- CaMg30NiO32 [P4/mmm]: r2SCAN+U shear elastic modulus 130 GPa, Young's modulus of elasticity 309 GPa, Poisson's ratio σ 0.19, theoretical density 3.68 g/cm³, bulk modulus B 166 GPa, A^U 0.13
- Zr2NbC2 [C2/m]: DFT (r2SCAN) shear elastic modulus 103 GPa, Young's modulus of elasticity 261 GPa, Poisson's ratio σ 0.26, theoretical density 6.69 g/cm³, bulk modulus B 182 GPa, A^U 0.29
- Pb8Tb18RuI18 [P-3m1]: r2SCAN+rVV10 shear elastic modulus 12 GPa, Young's modulus of elasticity 31 GPa
- RbAu(IO3)4 [C2]: DFT (r2SCAN) shear elastic modulus 14.5 GPa, Young's modulus of elasticity 35.3 GPa, Poisson's ratio σ 0.22, theoretical density 5.42 g/cm³, bulk modulus B 20.1 GPa, A^U 1.2
- Sr4Sn4O11 [Pm]: DFT (r2SCAN) shear elastic modulus 71.8 GPa, Young's modulus of elasticity 182 GPa, Poisson's ratio σ 0.27, theoretical density 6.25 g/cm³, bulk modulus B 130 GPa, A^U 0.08
- double perovskite Ba2ScSbO6: DFT (r2SCAN) shear elastic modulus 101 GPa, Young's modulus of elasticity 248 GPa
- Ca3Sn2As2Se2 [P-3m1]: r2SCAN+rVV10 shear elastic modulus 37 GPa, Young's modulus of elasticity 90 GPa
- Ba2MgSe3 [Pnma]: r2SCAN+rVV10 shear elastic modulus 23.6 GPa, Young's modulus of elasticity 59.6 GPa, Poisson's ratio σ 0.26, theoretical density 4.85 g/cm³, bulk modulus B 41.3 GPa, A^U 0.15
- B2TeO5 [C2/c]: r2SCAN+rVV10 shear elastic modulus 11.1 GPa, Young's modulus of elasticity 29.0 GPa, Poisson's ratio σ 0.30, theoretical density 3.65 g/cm³, bulk modulus B 16.7 GPa, A^U 9.8
- Ba2CaV2O8 [R-3m]: DFT (r2SCAN) shear elastic modulus 31.7 GPa, Young's modulus of elasticity 84.5 GPa, Poisson's ratio σ 0.33, theoretical density 4.62 g/cm³, bulk modulus B 81.7 GPa, A^U 0.33
- FeIrGa [P-62m]: DFT (r2SCAN) shear elastic modulus 69.3 GPa, Young's modulus of elasticity 185 GPa, Poisson's ratio σ 0.34, theoretical density 12.6 g/cm³, bulk modulus B 187 GPa, A^U 0.46
- C12H15NO [P21]: r2SCAN+rVV10 shear elastic modulus 5.3 GPa, Young's modulus of elasticity 13.9 GPa, Poisson's ratio σ 0.30, theoretical density 1.29 g/cm³, bulk modulus B 11.5 GPa, A^U 0.68